DFT results

PBE+D3(BJ) run on InGaS₂ [R3m] finished: unit-cell volume (hexagonal axes) = 283.6 Å³, number of formula units Z = 3
DFT-r2SCAN run on LaCu₄In [F-43m] finished: unit cell volume = 398.9 Å³, number of atoms in the cell = 24
DFT-r2SCAN run on MgWO₄ [I4₁/amd] finished: unit cell volume = 304.3 Å³, number of atoms in the cell = 24
DFT (LDA) run on AsSCl [P21/m] finished: unit-cell volume (6 atoms) = 128.9 Å³, volume per atom = 21.49 Å³
DFT-r2SCAN run on NdTa₃O₉ [P2₁/m] finished: cell volume (26 atoms) = 334.6 Å³
PET-OMat-S (machine-learned potential) run on Te₂MoO₉ [Cmmm] finished: volume of the unit cell (24 atoms) = 359.6 Å³, volume per atom = 14.98 Å³
DFT-PBE run on NaBrF₄ [I4/mcm] finished: cell volume = 370.6 Å³, number of formula units Z = 4
SevenNet-l3i5 (machine-learned potential) run on ZrTiN [P4/nmm] finished: volume of the unit cell (6 atoms) = 86.48 Å³, volume per atom = 14.41 Å³
DFT-HSE06 run on Na₂SeI₄ [I4/mmm] finished: cell volume = 535.5 Å³, number of formula units Z = 2, volume per atom = 38.25 Å³
DFT-r2SCAN run on GaOF [Pnma] finished: unit cell volume = 136.1 Å³, number of formula units Z = 4
DFT-PBEsol run on Mo2NiB2 [Immm] finished: volume of the conventional unit cell = 100.9 Å³, number of atoms in the cell = 10, volume per atom = 10.09 Å³
DFT-r2SCAN run on YSc₁₅SnSi₁₅O₅₆ [P1] finished: unit cell volume = 824.6 Å³, number of formula units Z = 1
DFT-r2SCAN run on PtIr₂Ge₄ [R-3m] finished: cell volume V (hexagonal axes, 21 atoms) = 354.8 Å³
r²SCAN+rVV10 run on Zr2B2S [P-6m2] finished: conventional cell volume = 65.35 Å³, number of atoms in the cell = 5, volume per atom = 13.07 Å³
SevenNet-l3i5+D3(BJ) (machine-learned potential) run on Pb3SnTi2O9 [Cmmm] finished: unit-cell volume = 384.3 Å³, number of formula units Z = 2, volume per atom = 12.81 Å³
DFT-r2SCAN run on Ga2BN2P [Imm2] finished: cell volume V (Z = 2) = 139.2 Å³
r²SCAN+rVV10 run on KSnO₂ [P2₁/c] finished: cell volume V (32 atoms) = 558.4 Å³
r²SCAN+rVV10 run on BaAgAuSe₂ [I-4m2] finished: unit cell volume (Z = 2) = 242.9 Å³, volume per atom = 24.29 Å³
DFT-r2SCAN run on PtCu [P4/mmm] finished: volume of the conventional unit cell = 26.96 Å³, number of formula units Z = 1
DFT-HSE06 run on V2MnOs2 [I4mm] finished: cell volume V (Z = 2) = 128.6 Å³
DFT-r2SCAN run on ScTi₂SnC [P4/mmm] finished: unit cell volume (5 atoms) = 81.55 Å³
DFT-r2SCAN run on Mn₃SiO₈ [C2/m] finished: volume of the conventional unit cell = 211.7 Å³, number of formula units Z = 2, volume per atom = 8.820 Å³
DFT-r2SCAN run on Mg₃OsH₆ [Cm] finished: unit cell volume (Z = 2) = 201.2 Å³
rVV10 run on As2O3 [P21] finished: unit-cell volume (20 atoms) = 329.4 Å³, volume per atom = 16.47 Å³
PET-OMat-S (machine-learned potential) run on Fe2Pt3Ni3 [Pmm2] finished: volume of the conventional unit cell = 104.8 Å³, number of atoms in the cell = 8
PET-MAD-S 1.6 (machine-learned potential) run on W₂Al [I4/mmm] finished: volume of the unit cell = 93.15 Å³, number of formula units Z = 2, volume per atom = 15.53 Å³
rev-vdW-DF2 run on BN [P-6m2] finished: volume of the unit cell = 35.49 Å³, number of atoms in the cell = 4
r²SCAN+U run on SrBiCoSbO₆ [Pc] finished: unit cell volume (40 atoms) = 516.4 Å³, volume per atom = 12.91 Å³
DFT-PBEsol run on Hf₂Zr₂NbN₅ [I4mm] finished: conventional cell volume (Z = 2) = 227.7 Å³
revPBE run on CeVO4 [I41/amd] finished: volume of the conventional unit cell = 362.6 Å³, number of formula units Z = 4
DFT-r2SCAN run on bcc Au finished: unit-cell volume = 35.19 Å³, number of atoms in the cell = 2, volume per atom = 17.60 Å³
DFT-PBEsol run on Rb4PCl [P-6m2] finished: conventional cell volume = 209.3 Å³, number of atoms in the cell = 6